DFT results

Task: estimate the r²SCAN+rVV10 result for orthorhombic ZrGeTe4 (Cmc2_1, No. 36).
Answer: Bader volume averaged over Zr sites 14.8 Å³, Bader volume averaged over Ge sites 19.9 Å³ and Bader volume averaged over Te sites 36.2 Å³

Task: estimate the r²SCAN result for α-potassium nitrate.
Answer: Bader volume averaged over K sites 19.6 Å³, Bader volume averaged over N sites 5.5 Å³ and Bader volume averaged over O sites 16.6 Å³

Task: estimate the r²SCAN result for tetragonal Sr2Ni4Ga3Sn (P-4m2, No. 115).
Answer: Bader volume averaged over Sr sites 17.8 Å³, Bader volume averaged over Ni sites 17.5 Å³, Bader volume averaged over Ga sites 18.4 Å³ and Bader volume averaged over Sn sites 22.9 Å³

Q: What does r²SCAN+rVV10 give for monoclinic Tl2PaPuS4 (P2/m, No. 10)?
A: The Bader volume averaged over Tl sites is 30.2 Å³, the Bader volume averaged over Pa sites is 20.6 Å³, the Bader volume averaged over Pu sites is 21.0 Å³ and the Bader volume averaged over S sites is 27.7 Å³.